According to Boltzmann equation in r2SCAN, tetragonal Ba₃Fe₂O₆ (barium iron oxide) [I4/mmm] (remark: without scattering by spins) has a ratio of the best direction's lattice thermal conductivity to the worst's at 300 K by the Boltzmann equation in r2SCAN of 1.44, a lattice thermal conductivity in its worst direction at 300 K by the Boltzmann equation in r2SCAN of 3.49 W/(m K) and a mean lattice thermal conductivity in r2SCAN at 300 K of 4.5 W/(m K).

At the Boltzmann equation in r2SCAN level, monoclinic Cu₂GaS₃ (copper gallium sulfide) [Cc] (remark: without scattering by electrons; metallic, and in good metals electrons carry most of the heat; the lattice part leaves out scattering by electrons, so may be too high) shows a ratio of the best direction's lattice thermal conductivity to the worst's at 300 K by the Boltzmann equation in r2SCAN of 1.16, a lattice thermal conductivity in its worst direction at 300 K by the Boltzmann equation in r2SCAN of 15.89 W/(m K) and a mean lattice thermal conductivity at 300 K by the Boltzmann equation in r2SCAN of 16.88 W/(m K).

According to Boltzmann equation in r2SCAN+rVV10, La4Te7 [P-42m] (remark: without scattering by electrons; metallic, and in good metals electrons carry most of the heat; the lattice part leaves out scattering by electrons, so may be too high) has a ratio of the best direction's lattice thermal conductivity to the worst's at 300 K by the Boltzmann equation in r2SCAN of 1.33, a lattice thermal conductivity in its worst direction at 300 K by the Boltzmann equation in r2SCAN of 2.33 W/(m K) and a mean lattice thermal conductivity in r2SCAN with dispersion forces at 300 K of 2.84 W/(m K).

According to Boltzmann equation in r2SCAN, rhombohedral KMn₄Se₈ (potassium manganese selenide) [R3̄m] (remark: without scattering by electrons or spins; metallic, and in good metals electrons carry most of the heat; the lattice part leaves out scattering by electrons, so may be too high) has a ratio of the best direction's lattice thermal conductivity to the worst's at 300 K by the Boltzmann equation in r2SCAN of 12.57, a lattice thermal conductivity in its worst direction at 300 K by the Boltzmann equation in r2SCAN of 0.22 W/(m K) and a mean lattice thermal conductivity at 300 K by the Boltzmann equation in r2SCAN of 1.88 W/(m K).